[DFT (r2SCAN)] tetragonal ScHfCu4 intermetallic in P4/mmm: ħω_p (intraband, unscreened) = 3.76 eV, minimum principal-axis bare plasma energy ħω_p,min = 2.29 eV, lowest plasmon frequency = 13.19 eV, solar-weighted absorptance of an optically thick sample = 49 %, T_vis of a 10 nm film = 23 %, hyperbolic bandwidth = 0.00 eV
[DFT (r2SCAN)] RhZnGa in C2/m: electric field gradient Vzz at Ga = -4.60 ×10²¹ V/m², EFG asymmetry parameter η at the Ga site = 0.70, Ga NQCC (absolute value) = 19.0 MHz, highest pure quadrupole resonance frequency of gallium = 10.3 MHz
[rSCAN] tetragonal cerium iron germanide CeFeGe3 in I4mm: average volume per atom = 17.9 A^3/atom
[DFT (r2SCAN)] monoclinic Ba3Zn2Sn2 intermetallic in C2/m: optical dielectric constant (real part, 633 nm) = 4.5, imaginary relative permittivity (2nk) at 633 nm = 14
[SG4] monoclinic W3SiGe5 in C2: lowest Γ-point phonon frequency excluding acoustic modes (imaginary reported as negative) = 114.1 cm^-1
[DFT (r2SCAN)] tetragonal yttrium magnesium titanium nitride Y2MgTiN in P4/mmm: absorptive part of the interband relative permittivity at 3 eV = 11, absorptive part of the interband relative permittivity at 5 eV = 5.4
[r²SCAN with independent particles and HSE06's gap] rhombohedral thallium lutetium oxide TlLuO2 in R-3m: spread of the absorption onset energy E_onset between polarisations = 0.39 eV, IPA optical dielectric constant = 6.32, theoretical maximum solar cell efficiency for a film 500 nm thick = 17.1 %, α(589 nm) = 0.00 per μm
[DFT (r2SCAN)] orthorhombic Zn2GaO2N in Cmc2_1: net spin moment = 0.00 μB/atom
[DFT (r2SCAN)] tetragonal barium iridium oxide Ba3IrO5 in P4bm: E_form = -2.25 eV/atom
[DFT (r2SCAN)] Y3C2 in R-3m, at 1 GPa: average volume per atom = 21.1 A^3/atom
[r²SCAN+rVV10] C16H20Cl2CuN8O6 in P-1: K/G = 1.91, P-wave velocity VP = 4.11 km/s, transverse wave speed cT = 2.29 km/s, mean sound velocity vm = 2.55 km/s, Debye temperature = 362 K, theoretical minimum κL = 1.1 W/(m·K)
[r²SCAN+U] monoclinic indium uranium bromide In2UBr6 in P2_1/c: electric field gradient Vzz at In = 0.64 ×10²¹ V/m², EFG asymmetry parameter η at the In site = 0.98, In NQCC (absolute value) = 12.0 MHz, highest pure quadrupole resonance frequency of indium = 1.84 MHz
[r²SCAN's bands fitted to HSE06's (with spin-orbit coupling)] Zn5Te4S in Imm2: band-gap energy of the bands employed, from HSE06 with spin-orbit coupling (SOC) = 1.81 eV
[RPA@r²SCAN] cubic magnesium zinc silicide MgZnSi in F-43m: E_form = 0.05 eV/atom
[TASK] monoclinic Ge4SeTe3 in Cm: calculated widest gap in the density of states around EF = 0.621 eV, calculated E_gap (HOMO-LUMO) = 0.621 eV
[DFT (r2SCAN)] trigonal calcium tin copper arsenide Ca3Sn2Cu2As4 in P-3m1: lowest Γ-point phonon frequency excluding acoustic modes (imaginary reported as negative) = 31.10 cm^-1
[MACE-MPA-0 (machine-learned potential)] TaVW2 in Imm2: lowest Γ-point phonon frequency excluding acoustic modes (imaginary reported as negative) = 138.2 cm^-1
[DFT (r2SCAN)] tetragonal Pt in I4/mmm: Fermi-level density of states g(EF) in the presence of SOC = 1.01 per eV per atom, atomisation energy per atom including spin-orbit effects = 5.05 eV/atom [measured: Pt (fcc, Fm-3m): cohesive energy = 5.84 eV per atom]
[DFT (r2SCAN)] trigonal strontium aluminum plutonium oxide SrAlPuO6 in P-31c: calculated smallest direct gap = 1.82 eV, calculated Eg^SOC = 1.46 eV
[DFT (r2SCAN)] Zr6ZnGa in P4/mmm: compression modulus = 100 GPa
[DFT (r2SCAN)] cubic francium potassium gallium chloride Fr2KGaCl6 in Fm-3m: bandgap (r2SCAN, SOC not included) = 4.03 eV
[DFT (r2SCAN)] orthorhombic scandium iron germanide Sc3Fe2Ge7 in Cmmm: density of electronic states at εF = 0.50 per eV per atom
[DFT (r2SCAN)] orthorhombic cesium zinc silicide Cs2ZnSi in Cmcm: hole effective mass (harmonic mean over directions) = 0.623 m0
[DFT (r2SCAN)] monoclinic Ag2In2SeS3(101) in C2: CO adsorption energy (r2SCAN) = -0.31 eV, H2O adsorption energy (r2SCAN) = -1.02 eV, r²SCAN relative adsorption energy ΔΔE_ads(CO − H2O) = 0.71 eV